DFT results

InGaZnO4 (R3m) by SevenNet-l3i5 (machine-learned potential) => unit cell volume (hexagonal axes, Z = 3) 255.4 Å³
Sc4InGaN6 (Pm) by DFT-PBEsol => unit cell volume 133.5 Å³, number of atoms in the cell 12
IrNb (#51) by DFT (r2SCAN) => unit cell volume (4 atoms) 63.90 Å³
C6Al2Cl10N2S4 (P-1) by HSE06+D3 => unit cell volume 553.4 Å³, number of atoms in the cell 24
filled skutterudite Fe<sub>4</sub>CeP<sub>12</sub> (#204) by r²SCAN-L => unit cell volume 475.0 Å³, number of formula units Z 2
NiPtMo<sub>2</sub> (#65) by DFT-PBEsol => unit cell volume 111.5 Å³, number of atoms in the cell 8
PbHgSe2 (P3m1) by RPBE => unit cell volume (4 atoms) 149.9 Å³, volume per atom 37.48 Å³
Y<sub>2</sub>Sb (#129) by HISS => unit cell volume 168.8 Å³, number of formula units Z 2
BaSb<sub>2</sub> (#11) by DFT-PBEsol => unit cell volume 202.0 Å³, number of formula units Z 2, volume per atom 33.67 Å³
WNbB (#63) by DFT (r2SCAN) => unit cell volume 154.9 Å³, number of atoms in the cell 12
NbTaTiC<sub>3</sub> (#107) by DFT (LDA) => unit cell volume (12 atoms) 125.2 Å³
ZrGe<sub>3</sub>O<sub>8</sub> (#10) by DFT-PBEsol => unit cell volume 123.0 Å³, number of formula units Z 1
Zr<sub>3</sub>Ti<sub>2</sub>S<sub>4</sub>Se<sub>6</sub> (#156) by rVV10 => unit cell volume 350.9 Å³, number of formula units Z 1, volume per atom 23.39 Å³
L12 SnMg<sub>3</sub> by revPBE => unit cell volume 92.27 Å³, number of atoms in the cell 4
Ni3Ag (I4/mmm) by MACE-MPA-0 (machine-learned potential) => unit cell volume 201.6 Å³, number of formula units Z 4
HfRbF<sub>5</sub> (#62) by DFT (r2SCAN) => unit cell volume 491.1 Å³, number of formula units Z 4
Mg<sub>2</sub>Cd<sub>3</sub>S<sub>5</sub> (#160) by DFT (r2SCAN) => unit cell volume (hexagonal axes) 729.2 Å³, number of formula units Z 3
In<sub>2</sub>Ru<sub>2</sub>LaB (#123) by DFT (r2SCAN) => unit cell volume (Z = 1) 112.3 Å³, volume per atom 18.72 Å³
Ni3Al (P63/mmc) by EAM (force field) => unit cell volume (8 atoms) 87.66 Å³, volume per atom 10.96 Å³
V<sub>3</sub>CeCa<sub>3</sub>NaO<sub>13</sub> (#1) by r²SCAN+U => unit cell volume 564.9 Å³, number of atoms in the cell 42, volume per atom 13.45 Å³
Si<sub>3</sub>C (#44) by vdW-DF3-opt2 => unit cell volume 240.6 Å³, number of formula units Z 4, volume per atom 15.04 Å³
Tl<sub>2</sub>Gd<sub>3</sub>Mg<sub>2</sub> (#194) by PBE+U => unit cell volume 806.7 Å³, number of atoms in the cell 28
BaSrTe2 (P4/mmm) by r²SCAN+D3(BJ) => unit cell volume 161.2 Å³, number of atoms in the cell 4
Pt<sub>2</sub>RhTi<sub>3</sub> (#123) by DFT (r2SCAN) => unit cell volume (Z = 1) 90.61 Å³
Ta<sub>2</sub>CuSe<sub>4</sub> (#26) by DFT (r2SCAN) => unit cell volume (Z = 2) 290.4 Å³
Bi<sub>2</sub>AlGa<sub>2</sub>InSb<sub>2</sub> (#42) by DFT (r2SCAN) => unit cell volume (32 atoms) 1026 Å³
Sr<sub>3</sub>SiN<sub>3</sub> (#148) by hybrid DFT (HSE06) => unit cell volume (hexagonal axes, 42 atoms) 759.3 Å³, volume per atom 18.08 Å³
Ca<sub>7</sub>Sb<sub>3</sub>O<sub>2</sub> (#139) by HISS => unit cell volume 583.5 Å³, number of atoms in the cell 24
BiCu<sub>2</sub>LaO<sub>2</sub>Se<sub>2</sub> (#99) by DFT (LDA) => unit cell volume (Z = 1) 135.8 Å³
Zn<sub>3</sub>Cd<sub>3</sub>S<sub>5</sub>Te (#156) by Stillinger-Weber (force field) => unit cell volume (12 atoms) 281.3 Å³
MoZrSe<sub>2</sub>Te<sub>2</sub> (#6) by PBE+D3(BJ) => unit cell volume 285.4 Å³, number of atoms in the cell 12
HfSn<sub>2</sub>SiO<sub>8</sub> (#65) by PET-MAD-S 1.6+D3(BJ) (machine-learned potential) => unit cell volume 262.7 Å³, number of formula units Z 2